| Compound | Space group | Functional | Result |
|---|---|---|---|
| BaSrSc2Te6 | Cm | DFT-PBEsol | volume of the unit cell 712.7 Å³; number of formula units Z 2 |
| bismuth selenide chloride (BiSeCl) | Pnma | PET-OMat-S (machine-learned potential) | volume of the unit cell (12 atoms) 413.5 Å³ |
| Sn3MgCs2Se8 | P2_12_12_1 | vdW-DF-cx | volume of the unit cell (Z = 4) 1830 Å³ |
| NaCl-type manganese mononitride | - | DFT-r2SCAN | volume of the unit cell (Z = 4) 73.44 Å³ |
| Pt4Si3Ge | Pm | DFT-HSE06 | volume of the unit cell 122.1 Å³; number of formula units Z 1; volume per atom 15.26 Å³ |
| Nb4Na2O11 | R-3c | DFT-r2SCAN | volume of the unit cell (hexagonal axes) 1230 Å³; number of atoms in the cell 102; volume per atom 12.06 Å³ |
| HfCd4SiO8 | P2/m | SevenNet-l3i5+D3(BJ) (machine-learned potential) | volume of the unit cell 169.5 Å³; number of atoms in the cell 14 |
| Ge3C | P3m1 | MACE-MPA-0 (machine-learned potential) | volume of the unit cell 137.4 Å³; number of atoms in the cell 8; volume per atom 17.18 Å³ |
| PbCdMgGeO6 | R3 | DFT-PBEsol | volume of the unit cell (hexagonal axes, Z = 3) 348.3 Å³ |
| NiAu3Nb | C2/c | DFT-PBEsol | volume of the unit cell 314.2 Å³; number of atoms in the cell 20 |
| BiSbAlS4Br | Cm | SevenNet-l3i5+D3(BJ) (machine-learned potential) | volume of the unit cell (16 atoms) 364.7 Å³ |
| orthorhombic TiY2O5 | Pnma | DFT-r2SCAN | volume of the unit cell (Z = 4) 428.5 Å³ |
| Ca4PdAgAu2 | R-3m | DFT-r2SCAN | volume of the unit cell (hexagonal axes) 559.2 Å³; number of formula units Z 3 |
| ErOs3Si2 | Imma | DFT-PBE | volume of the unit cell (Z = 4) 387.8 Å³ |
| cubic GeTe | Fm-3m | r²SCAN+rVV10 | volume of the unit cell (8 atoms) 210.1 Å³; volume per atom 26.26 Å³ |
| Zn2SbBr | R-3m | MACE-MPA-0 (machine-learned potential) | volume of the unit cell (hexagonal axes, Z = 3) 281.6 Å³ |